Simulation summary

formula	space group	method	remark	result
orthorhombic perovskite NaOsO₃	-	vdW-DF-cx	-	cell volume 217.2 Å³; number of atoms in the cell 20
BaSe₂Te	No. 9	r2SCAN	doubtful: it relaxed to a cell whose proportions differ from the given one's by over 8%	unit-cell volume 612.1 Å³; number of formula units Z 4
zinc-blende SiGe	F-43m	PBEsol	-	volume of the conventional unit cell 170.0 Å³; number of atoms in the cell 8
Cs₂OsO₄Cl₂	No. 81	r2SCAN+rVV10	-	cell volume V (9 atoms) 256.8 Å³
MgNi₄As₂	No. 136	r2SCAN	-	conventional cell volume 186.0 Å³; number of atoms in the cell 14
TiNbV₂N₄	No. 123	PBEsol	-	volume of the conventional unit cell (8 atoms) 74.08 Å³
NaCaSb	No. 62	r2SCAN+rVV10	-	cell volume 344.2 Å³; number of atoms in the cell 12
Sr₂ZnP₂	No. 72	r2SCAN+rVV10	-	unit cell volume (20 atoms) 495.4 Å³
Ba₄SnSiO₈	No. 6	r2SCAN	-	unit cell volume 260.0 Å³; number of formula units Z 1
YbSnWO₆	No. 99	LDA+U	-	cell volume (Z = 1) 117.4 Å³; volume per atom 13.04 Å³
ordered Cd₀.₂₅Hg₀.₇₅S₀.₅Te₀.₅	No. 160	MACE-MPA-0 (machine-learned potential)	-	unit cell volume (hexagonal axes, 24 atoms) 768.4 Å³
GeClF₃	No. 160	r2SCAN+rVV10	-	cell volume (hexagonal axes, Z = 3) 291.8 Å³
Nb₅In	No. 123	PET-MAD-S 1.6 (machine-learned potential)	-	unit cell volume 112.6 Å³; number of atoms in the cell 6
tetragonal zircon BiVO₄	-	revTPSS	-	conventional cell volume 347.9 Å³; number of atoms in the cell 24
Li₂TaSe₂	No. 115	WC	-	unit-cell volume 100.9 Å³; number of formula units Z 1
c-Zr₃N₄	-	HSEsol	-	unit cell volume (Z = 4) 298.8 Å³
NaHf₄N₅	No. 87	r2SCAN	-	unit-cell volume (20 atoms) 231.8 Å³; volume per atom 11.59 Å³
Cr₆CoRh₅	No. 71	r2SCAN	-	unit cell volume 320.2 Å³; number of formula units Z 2; volume per atom 13.34 Å³
TaGaC	No. 139	r2SCAN	-	unit cell volume (72 atoms) 1017 Å³
YNbO₄	No. 13	r2SCAN	-	unit cell volume 146.7 Å³; number of atoms in the cell 12
CaYNi₄Si₄	No. 65	r2SCAN	-	cell volume 298.8 Å³; number of atoms in the cell 20
BeAt₂	No. 15	HSE06+D3	-	conventional cell volume (12 atoms) 472.7 Å³
Ba₇TiN₆	No. 60	r2SCAN+rVV10	-	volume of the conventional unit cell 1230 Å³; number of formula units Z 4
BiGaSO₆	No. 149	PET-OMat-S (machine-learned potential)	-	cell volume (9 atoms) 104.8 Å³; volume per atom 11.64 Å³